BaBiO2F (space group P2_1/m, no. 11) | r²SCAN | magnitude of CQ(Bi): 615 MHz | highest zero-field quadrupole resonance frequency of the Bi nuclei: 97.9 MHz | electric field gradient Vzz at F: -0.34 ×10²¹ V/m² | quadrupole asymmetry parameter for fluorine: 0.87
Hf3Zr2Ni2 (space group C2/m, no. 12) | r²SCAN | magnitude of CQ(Ni): 19.1 MHz | highest zero-field quadrupole resonance frequency of the Ni nuclei: 10.3 MHz
ScCoZn (space group Pnma, no. 62) | r²SCAN | magnitude of CQ(Co): 41.9 MHz | highest zero-field quadrupole resonance frequency of the Co nuclei: 8.92 MHz | electric field gradient Vzz at Zn: -4.31 ×10²¹ V/m² | quadrupole asymmetry parameter for zinc: 0.07 | magnitude of CQ(Zn): 12.7 MHz | highest zero-field quadrupole resonance frequency of the Zn nuclei: 3.81 MHz
MoGeAs (space group C2/m, no. 12) | r²SCAN | magnitude of CQ(Ge): 31.2 MHz | highest zero-field quadrupole resonance frequency of the Ge nuclei: 4.94 MHz | electric field gradient Vzz at As: -15.5 ×10²¹ V/m² | quadrupole asymmetry parameter for arsenic: 0.91 | magnitude of CQ(As): 116 MHz | highest zero-field quadrupole resonance frequency of the As nuclei: 65.7 MHz
TiV2Cr (space group P4/mmm, no. 123) | r²SCAN | magnitude of CQ(V): 0.772 MHz | highest zero-field quadrupole resonance frequency of the V nuclei: 0.165 MHz | electric field gradient Vzz at Cr: -0.42 ×10²¹ V/m² | quadrupole asymmetry parameter for chromium: 0.00 | magnitude of CQ(Cr): 1.51 MHz | highest zero-field quadrupole resonance frequency of the Cr nuclei: 0.757 MHz
C15H11BrF3NO2S (space group P2_1, no. 4) | r2SCAN+rVV10 | magnitude of CQ(S): 28.6 MHz | highest zero-field quadrupole resonance frequency of the S nuclei: 15.1 MHz | electric field gradient Vzz at Br: 79.6 ×10²¹ V/m² | quadrupole asymmetry parameter for bromine: 0.06 | magnitude of CQ(Br): 594 MHz | highest zero-field quadrupole resonance frequency of the Br nuclei: 297 MHz
LaSbTe (space group Pnma, no. 62) | r2SCAN+rVV10 | magnitude of CQ(Sb): 609 MHz | highest zero-field quadrupole resonance frequency of the Sb nuclei: 182 MHz | electric field gradient Vzz at Te: -4.64 ×10²¹ V/m²
K2NaLaF6 (space group P21/c) | r²SCAN | magnitude of CQ(Na): 0.522 MHz | highest zero-field quadrupole resonance frequency of the Na nuclei: 0.296 MHz | electric field gradient Vzz at La: 4.69 ×10²¹ V/m² | quadrupole asymmetry parameter for lanthanum: 0.54 | magnitude of CQ(La): 23.4 MHz | highest zero-field quadrupole resonance frequency of the La nuclei: 4.86 MHz